compound, symmetry, method, result
CsHgSbCl6, P312, r2SCAN+rVV10 shifted to the HSE06 gap, refractive index at 589 nm (across c) 1.92; refractive index at 589 nm (along c) 1.90
Na2Ti2As2O, I4/mmm, r2SCAN shifted to the HSE06 gap, refractive index at 589 nm (across c) 2.75; refractive index at 589 nm (along c) 2.99
GdMn2O5, Pbam, r2SCAN+U shifted to the HSE06 gap, refractive index at 589 nm (along a) 2.26; refractive index at 589 nm (along b) 2.41; refractive index at 589 nm (along c) 2.44
BaY2Te4, Cmcm, r2SCAN+rVV10 shifted to the HSE06 gap, refractive index at 589 nm (along a) 3.12; refractive index at 589 nm (along b) 3.06; refractive index at 589 nm (along c) 3.13